| crystal | space group | method | remark | result |
|---|---|---|---|---|
| Fe2NiPt | P4/mmm | SevenNet-l3i5 (machine-learned potential) | - | unit cell volume (Z = 1) 50.41 Å³ |
| Br4ClHf2I | Pm | rVV10 | - | unit cell volume 248.2 Å³; number of atoms in the cell 8; volume per atom 31.02 Å³ |
| PSbZr2 | P6_3/mmc | DFT-r2SCAN | - | volume of the conventional unit cell (8 atoms) 170.6 Å³ |
| PbS4Sc2 | R-3m | DFT (LDA) | - | volume of the unit cell (hexagonal axes, Z = 3) 449.5 Å³ |
| MgLa2SiO6 | R-3 | DFT-r2SCAN | - | cell volume (hexagonal axes, Z = 3) 331.1 Å³ |
| La3S6Y | P3m1 | DFT-r2SCAN | - | volume of the conventional unit cell 260.6 Å³; number of atoms in the cell 10 |
| CaPb2Zr2 | P4/nmm | MACE-MPA-0 (machine-learned potential) | - | unit cell volume (10 atoms) 287.6 Å³ |
| Pt8SiGe3 | P4/mmm | r2SCAN+D3(BJ)-ATM | - | unit cell volume 194.3 Å³; number of atoms in the cell 12 |
| ClInSb2Se4 | C2/m | r2SCAN+rVV10 | - | unit cell volume 416.2 Å³; number of formula units Z 2 |
| Ag4CuSi | P4/mmm | DFT-HSE06 | - | volume of the unit cell (Z = 1) 111.2 Å³; volume per atom 18.54 Å³ |
| AlAuSnTe4 | P2/m | HSE06+D3 | - | unit cell volume (7 atoms) 187.8 Å³ |
| cubic perovskite GeO3Ti | - | DFT (LDA) | - | cell volume V 55.33 Å³; number of formula units Z 1 |
| BrCl3Li4 | R-3m | PBE+D3(BJ) | - | cell volume V (hexagonal axes) 404.7 Å³; number of formula units Z 3; volume per atom 16.86 Å³ |
| CaMg(HAsO4)2·2H2O | P-1 | r2SCAN+rVV10 | - | unit cell volume (40 atoms) 415.6 Å³; volume per atom 10.39 Å³ |
| Ga4GeSTe6 | P-3m1 | rVV10 | - | unit-cell volume 327.7 Å³; number of formula units Z 1 |
| Ga2HgPo4 | I-42m | DFT-r2SCAN | - | cell volume 493.3 Å³; number of formula units Z 2; volume per atom 35.24 Å³ |
| AgRhSe2 | R-3m | DFT-r2SCAN | - | volume of the conventional unit cell (hexagonal axes) 233.3 Å³; number of atoms in the cell 12 |
| Li4AgAlAs2Se | Cccm | DFT-HSE06 | - | volume of the conventional unit cell (36 atoms) 662.8 Å³ |
| Co3FeMn4 | P4/mmm | DFT-r2SCAN | doubtful | volume of the unit cell 93.02 Å³; number of formula units Z 1 |
| HgMgS2 | P6_3mc | WC | - | volume of the conventional unit cell 192.8 Å³; number of formula units Z 2 |
| Ir2La5 | C2/c | MACE-MPA-0 (machine-learned potential) | - | conventional cell volume (Z = 4) 863.5 Å³ |
| MgHg4SeTe4 | Imm2 | PET-OMAD-S (machine-learned potential) | - | unit cell volume (20 atoms) 659.2 Å³ |
| Cs2CmBr6 | P-3m1 | r2SCAN+rVV10 | - | unit cell volume 323.3 Å³; number of atoms in the cell 9 |
| Heusler Co2SnTi | Fm-3m | DFT-r2SCAN | - | unit-cell volume 222.1 Å³; number of atoms in the cell 16; volume per atom 13.88 Å³ |
| B6Nb3Ta2 | Cmmm | DFT-r2SCAN | - | volume of the conventional unit cell (Z = 2) 236.3 Å³ |
| hcp scandium | P6_3/mmc | SCAN | - | cell volume 49.89 Å³; number of atoms in the cell 2 |
| beta-lead dioxide | P4_2/mnm | DFT-r2SCAN | - | cell volume V (6 atoms) 85.10 Å³ |
| HfSe4Ti | P2_1/m | PBEsol+U+D3(BJ)-ATM | - | unit cell volume (12 atoms) 246.5 Å³; volume per atom 20.54 Å³ |
| Mn3P2Pd | Pmc2_1 | DFT-r2SCAN | - | unit cell volume 169.9 Å³; number of formula units Z 2 |
| CoP | P63/mmc | PET-OMat-S (machine-learned potential) | - | unit cell volume (Z = 2) 47.84 Å³ |
| C2Nb2Sc | C2/c | DFT-r2SCAN | - | cell volume (20 atoms) 276.0 Å³; volume per atom 13.80 Å³ |
| Rb2TaSbO6 | Fm-3m | DFT-r2SCAN | - | unit cell volume 520.4 Å³; number of formula units Z 4 |